- YCuO3 (space group R-3c): HSEsol unit cell volume (hexagonal axes, Z = 6) 308.5 Å³
- TiTaAl2 (space group P4/mmm): r²SCAN unit cell volume 65.31 Å³, number of atoms in the cell 4
- KNaTiO2(O2) (space group C2/c): HSE conventional cell volume (28 atoms) 378.8 Å³
- Au4BN2Cl (space group P4/mmm): GGA-PBEsol unit cell volume 123.5 Å³, number of formula units Z 1, volume per atom 15.43 Å³
- zinc blende cobalt mononitride: GGA-PBEsol unit cell volume (Z = 4) 74.78 Å³, volume per atom 9.347 Å³
- α-elemental tin: GFN1-xTB (tight binding) volume of the conventional unit cell (8 atoms) 275.5 Å³
- Fe3Co2PtNi2 (space group Fmmm): PET-OMat-S (machine-learned potential) conventional cell volume (Z = 4) 380.2 Å³
- Ti2SiPb (space group Pmmm): DFT-LDA (remark: doubtful: the cell's symmetry or starting geometry may have kept it from a lower structure) unit cell volume 67.71 Å³, number of formula units Z 1
- Mo6C5 (space group C2/m): PET-OMat-S (machine-learned potential) unit cell volume 240.2 Å³, number of formula units Z 2, volume per atom 10.92 Å³
- NaMgGa4 (space group Immm): r²SCAN unit cell volume 232.2 Å³, number of formula units Z 2
- GeSi6C7 (space group Imm2): GGA-PBEsol volume of the unit cell 295.7 Å³, number of atoms in the cell 28
- Ba3In2P4 (space group C2/c): r2SCAN+rVV10 cell volume V 1077 Å³, number of formula units Z 4
- MgZnTe2 (space group P-4m2): PET-OMAD-S+D3(BJ) (machine-learned potential) cell volume V 235.3 Å³, number of formula units Z 2, volume per atom 29.41 Å³
- ZrGeO4 (space group P-4m2): MACE-MPA-0 (machine-learned potential) volume of the unit cell 66.26 Å³, number of atoms in the cell 6
- AlSi4C4N (space group Cmc21): r²SCAN volume of the unit cell (Z = 4) 414.4 Å³
- NbTi3Si4 (space group Pm): GGA-PBEsol unit cell volume (Z = 1) 117.1 Å³